Computed values

- bixbyite indium oxide, (Ge_In + Sn_In) complex: HSE06 (remark: shallow levels aren't counted) only stable charge 2 e